We ran HSE06 on Cu3 Mo2 O10 (space group P2₁/c) and found that its theoretical minimum vertical gap between the valence and conduction bands is 1.27 eV.
When NaLiHgO2 (space group P4/nmm) is calculated with HSE06, the theoretical minimum vertical gap between the valence and conduction bands is 3.96 eV.
We ran HSE06 on Nd2 Np1 Rb2 S6 (space group C2/m) (remark: 4f levels left out) and found that its theoretical minimum vertical gap between the valence and conduction bands is 2.96 eV.
When Cs2ThSe3 (space group C2/m) is calculated with r2SCAN+rVV10, the theoretical minimum vertical gap between the valence and conduction bands is 2.94 eV and the theoretical Eg (with SOC) is 2.74 eV.
We ran HSE06 on As2 K2 Pt1 (space group Cmcm) and found that its theoretical minimum vertical gap between the valence and conduction bands is 0.86 eV, its theoretical Eg (with SOC) is 0.85 eV and its theoretical direct gap Eg,dir with spin-orbit coupling included is 0.87 eV.
We ran HSE06 on K2Ag2HgCl6 (space group C2/m) and found that its theoretical minimum vertical gap between the valence and conduction bands is 3.47 eV, its theoretical Eg (with SOC) is 3.23 eV and its theoretical direct gap Eg,dir with spin-orbit coupling included is 3.45 eV.
We ran HSE06 on Br6 Ce1 Cs1 In2 (space group R3) and found that its theoretical minimum vertical gap between the valence and conduction bands is 3.67 eV.
When Br5 Li1 Mn1 Rb2 (space group Cmc2₁) is calculated with HSE06, the theoretical minimum vertical gap between the valence and conduction bands is 4.75 eV.
When Ge1 Sc2 Se4 (space group Fd3̄m) is calculated with HSE06, the theoretical minimum vertical gap between the valence and conduction bands is 1.29 eV.
We ran HSE06 on C13H17FO2 (space group C2) and found that its theoretical minimum vertical gap between the valence and conduction bands is 5.26 eV and its theoretical Eg (with SOC) is 5.26 eV.
When Br6 Cs1 In2 Np1 (space group R3) is calculated with HSE06, the theoretical minimum vertical gap between the valence and conduction bands is 3.63 eV.
When columbite-type nickel metavanadate is calculated with r2SCAN+U, the theoretical minimum vertical gap between the valence and conduction bands is 2.31 eV.